When CoCu₈ (I4/mmm, tetragonal) is calculated with MACE-MPA-0 (machine-learned potential), the conventional cell volume (18 atoms) is 214.5 Å³.